Computed values

According to GGA-PBEsol, sphalerite (ZnS) has a coefficient of linear expansion at 300 K averaged over the three principal axes of 6.415 ppm/K, a macroscopic Grüneisen parameter at 300 K of 0.784, a constant-pressure heat capacity at 300 K of 45.16 J/(mol K) and an entropy at 298.15 K of 58.76 J/(mol K). As measured, ZnS (F-43m) has a linear thermal expansion coefficient of 6.36 10⁻⁶/K (zincblende, 300 K), a Grüneisen parameter of -0.14 (zincblende, low-temperature limit, from thermal expansion), a heat capacity of 11 cal/(mol K) (sphalerite, 298 K) and a standard entropy of 57.7 J/(mol K) (sphalerite, 298.15 K).
At the GGA-PBEsol level, monoclinic NbAs2 (#12) shows a min. optical phonon freq. at Γ (imag. as negative) of 131.6 cm^-1, a coefficient of linear expansion at 300 K averaged over the three principal axes of 6.861 ppm/K, a macroscopic Grüneisen parameter at 300 K of 1.314, a constant-pressure heat capacity at 300 K of 69.72 J/(mol K) and an entropy at 298.15 K of 85.56 J/(mol K).
At the r2SCAN, harmonic level, cubic Li3Ge (#225) shows a ratio of upper to lower edge energy of the lowest-energy phonon gap with the r2SCAN meta-GGA (taken as 1 if gapless) of 1.34, a zero-point vibrational energy (ZPVE) from the r2SCAN meta-GGA of 48.8 meV per atom and a r2SCAN phonon entropy S_ph(298 K) of 98.0 J/(mol K).
According to PET-MAD, harmonic (on a structure that the potential relaxed and DFT didn't), orthorhombic HfBeB (#47) has a MLIP ratio of the top to the bottom of the first phonon gap (1 if gapless) of 1.99, a ZPE (MLIP) of 71.9 meV per atom, a S_vib (298 K, MLIP) of 55.2 J/(mol K) and a lattice specific heat C_v at 298 K (harmonic phonons, ML potential) of 54.6 J/(mol K).